monoclinic Gd2MoO6 (42-1) (C2/c)
functional: r2SCAN meta-GGA
adsorption energy of H on an anion: -0.76 eV